DFT results

Crystal  Symmetry  Case  Method  Phonon frequency below which 50% of the heat is carried for a grain size of 100 nm [cm^-1]  Phonon frequency below which 90% of the heat is carried for a grain size of 100 nm [cm^-1]
X2-Er2SiO5  C2/c  at 600 K  r²SCAN  54  261